* ScIn2N3 (P-3m1): SOGGA cell volume (Z = 1) 72.11 Å³, volume per atom 12.02 Å³
* La₄O₄S₃ (Amm2, #38): HSE06 volume of the unit cell 438.9 Å³, number of atoms in the cell 22
* ordered HgSe₀.₂₅S₀.₇₅ (Pm, #6): rev-vdW-DF2 cell volume (8 atoms) 203.8 Å³
* MoTi₂SiC₄ (P3m1, #156): PET-OMat-S (machine-learned potential) unit cell volume (Z = 1) 100.2 Å³, volume per atom 12.53 Å³
* FeTeCl₇ (P1, #1): r²SCAN+D3(BJ) cell volume 505.3 Å³, number of atoms in the cell 18
* Cs₄Hf₃Se₁₄ (C2/c, #15): r²SCAN+rVV10 volume of the conventional unit cell (84 atoms) 2662 Å³
* Pb₆C₅Ge (P31m, #157): PBE+D3(BJ) unit cell volume 243.7 Å³, number of atoms in the cell 12
* Sr₇CaHf₈O₂₄ (Pm-3m, #221): MACE-MPA-0 (machine-learned potential) volume of the conventional unit cell 565.9 Å³, number of formula units Z 1